Compound & Space group & Method & Result \\
\hline
Al2 C3 Ga1 W6 & Cm, No. 8 & SevenNet-0 (machine-learned potential) & unit cell volume (24 atoms) 320.4 Å³ \\
LuN & Fm-3m & PET-OMAD-S (machine-learned potential) & unit cell volume 101.5 Å³; number of atoms in the cell 8 \\
O3 Rb2 Sn2 & R$\bar{3}$m, No. 166 & r2SCAN & unit cell volume (hexagonal axes) 489.3 Å³; number of formula units Z 3 \\
Li1 Rh1 Se2 & P$\bar{3}$m1, No. 164 & PBEsol & unit cell volume 69.95 Å³; number of formula units Z 1; volume per atom 17.49 Å³ \\
Cd2 S2 Se2 Sn1 & Fmm2, No. 42 & PET-OMat-S (machine-learned potential) & unit cell volume 823.7 Å³; number of atoms in the cell 28 \\
Hf1 Ni1 Sb1 & Pmma, No. 51 & r²SCAN+D3(BJ) & unit cell volume 122.4 Å³; number of formula units Z 2; volume per atom 20.40 Å³ \\
Al1 W1 Zr2 & P4/mmm, No. 123 & PBEsol & unit cell volume (Z = 1) 74.60 Å³ \\
Al5 Bi1 P3 Sb1 & R3m, No. 160 & HISS & unit cell volume (hexagonal axes) 717.9 Å³; number of formula units Z 3 \\
SrTiO$_3$ (strontium titanate) & P4mm, No. 99 & MACE-MPA-0 (machine-learned potential) & unit cell volume (5 atoms) 61.73 Å³; volume per atom 12.35 Å³ \\
NbO2 & I41/amd & MACE-MPA-0 (machine-learned potential) & unit cell volume (Z = 4) 154.0 Å³ \\
Hg1 Mg2 S3 & P3m1, No. 156 & HSE06 & unit cell volume 142.5 Å³; number of atoms in the cell 6; volume per atom 23.75 Å³ \\
Mn1 Pd2 & Pnma, No. 62 & r2SCAN & unit cell volume (12 atoms) 178.8 Å³; volume per atom 14.90 Å³ \\